Computed values

Crystal, Symmetry, System, Method, Remark, Result
Rb2TeCl4I2, #87, -, PET-MAD-S 1.6 (machine-learned potential), -, "c44 4.68 GPa; maximum phonon frequency at Γ (simulation cell) 259.1 cm⁻¹; Poisson's ratio (Voigt–Reuss–Hill average) 0.303; speed of sound (longitudinal, polycrystalline) 2.069 km s⁻¹; polycrystalline transverse sound velocity 1.100 km s⁻¹; θD from the mean sound velocity 110.6 K"
MgCN2, #166, "missing N atom, in the growth that favours it most", r²SCAN with HSE06 band edges, further charges may be stable, E_form (EF at midgap) 1.57 eV
NdGaGe2O7, #14, -, DFT-r2SCAN, -, average Nd Bader charge 2.31 e; average Ga Bader charge 2.03 e; average Ge Bader charge 2.48 e; average O Bader charge -1.33 e
HfNi2Sn2, P4/nmm, -, DFT-r2SCAN, -, intensity reflection coefficient at 450 nm 49 %; intensity reflection coefficient at 550 nm 55 %; intensity reflection coefficient at 633 nm 54 %; intensity reflection coefficient at 650 nm 55 %
Zr3CoNi, #12, -, DFT-r2SCAN, -, width of the hyperbolic region 0.00 eV; average imaginary part of the interband relative permittivity (800–2500 nm) 59
InAlWO6, #163, +1% biaxial strain in the (0001) plane, DFT-r2SCAN, -, low-frequency dielectric constant 23
C2H8MnN10, #4, -, r²SCAN+rVV10, -, hull distance 297 meV atom⁻¹; atomisation energy per atom 4.05 eV per atom; mass density 1.82 g cm⁻³
Zr2WTi2C5, #160, +1% uniaxial strain along [0001], DFT-r2SCAN, -, lattice parameter a 3.169 Å; c-axis lattice parameter 39.28 Å; mass density 7.615 g cm⁻³; average nearest-neighbor distance 2.232 Å; shortest W nearest-neighbour distance 2.201 Å; d_max from W to its first coordination shell 2.204 Å